Calculated properties

We ran r²SCAN on KMgBiI6 (#149) and found that its unit cell volume is 399.3 Å³, its number of formula units Z is 1 and its volume per atom is 44.36 Å³.
When YLu2As3 (#139) is calculated with PBEsol, the unit cell volume (12 atoms) is 272.1 Å³.
When HfTiSi2C4 (#156) is calculated with PBE, the unit cell volume is 100.8 Å³, the number of formula units Z is 1 and the volume per atom is 12.60 Å³.
We ran rev-vdW-DF2 on PtSnMoS6 (#156) and found that its unit cell volume is 178.1 Å³ and its number of atoms in the cell is 9.
When Fe2BP3O12 (#176) is calculated with vdW-DF2, the unit cell volume (36 atoms) is 439.6 Å³.
We ran PBEsol on CaPt3P (#107) and found that its unit cell volume is 170.9 Å³ and its number of atoms in the cell is 10.
When zirconia (#11) is calculated with r²SCAN+rVV10, the unit cell volume (6 atoms) is 70.26 Å³.
We ran r²SCAN+D3(BJ) on V2Te (#129) and found that its unit cell volume is 107.0 Å³ and its number of formula units Z is 2.
When YMn2O5(OH) (#8) is calculated with r²SCAN+rVV10, the unit cell volume is 202.4 Å³ and the number of formula units Z is 2.
We ran r²SCAN on chalcopyrite CuBSe2 and found that its unit cell volume (Z = 4) is 270.5 Å³ and its volume per atom is 16.91 Å³.
When Li3AtCl2 (#44) is calculated with r²SCAN, the unit cell volume is 299.0 Å³ and the number of atoms in the cell is 12.
When ordered Ba0.5Sr0.5TiO3 (#225) is calculated with r²SCAN, the unit cell volume is 494.0 Å³ and the number of atoms in the cell is 40.
When B2 MgRh is calculated with PBE, the unit cell volume (Z = 1) is 31.43 Å³.
When Ca6GeO8 (#225) is calculated with SevenNet-0+D3(BJ) (machine-learned potential), the unit cell volume is 832.2 Å³ and the number of formula units Z is 4.
We ran PBEsol on matlockite (PbFCl) (P4/nmm) and found that its unit cell volume (6 atoms) is 118.7 Å³.
When scheelite-type HfSiO4 (I41/a) is calculated with r²SCAN+rVV10, the unit cell volume is 231.6 Å³ and the number of formula units Z is 4.
We ran HSE06 on Lu2RuO6 (#15) and found that its unit cell volume (72 atoms) is 879.1 Å³.
When MgCdZn4O6 (#12) is calculated with MACE-MPA-0 (machine-learned potential), the unit cell volume (24 atoms) is 256.5 Å³.
When ordered CuGa0.5In0.5O2 (#164) is calculated with LDA+U, the unit cell volume (8 atoms) is 95.63 Å³ and the volume per atom is 11.95 Å³.
We ran PBEsol on Ag2Pd3Sn (#12) and found that its unit cell volume is 192.1 Å³ and its number of formula units Z is 2.
When K3BrI2 (#44) is calculated with PBEsol, the unit cell volume is 676.5 Å³ and the number of formula units Z is 2.
When La2YAlO6 (#14) is calculated with MACE-MPA-0 (machine-learned potential), the unit cell volume is 265.5 Å³ and the number of atoms in the cell is 20.
When SrCuTeF (#129) is calculated with r²SCAN+rVV10, the unit cell volume (Z = 2) is 162.6 Å³.
When Ag3AsS4 (I-42m) is calculated with HSE06, the unit cell volume (16 atoms) is 369.8 Å³.
When HgMgZnS3 (#8) is calculated with PBEsol, the unit cell volume is 534.8 Å³ and the number of atoms in the cell is 24.
We ran HSE06+D3 on antimony trifluoride (#40) and found that its unit cell volume (16 atoms) is 259.7 Å³ and its volume per atom is 16.23 Å³.
We ran PBE+D3(BJ) on Au2BrCl (I41md) and found that its unit cell volume is 421.2 Å³ and its number of formula units Z is 4.
We ran r²SCAN+rVV10 on KAg2FeV2O8 (#164) and found that its unit cell volume (14 atoms) is 183.7 Å³.
We ran LAK on BaPtSi3 (I4mm) and found that its unit cell volume (Z = 2) is 200.4 Å³.
We ran MACE-MPA-0 (machine-learned potential) on MnFe3Al2 (#65) and found that its unit cell volume is 141.0 Å³ and its number of atoms in the cell is 12.
When vacancy-ordered double perovskite cesium hafnium iodide is calculated with r²SCAN, the unit cell volume (Z = 4) is 1645 Å³ and the volume per atom is 45.68 Å³.
We ran HSE06+D3 on Bi3AsTe3 (P21/m) and found that its unit cell volume (Z = 2) is 434.0 Å³.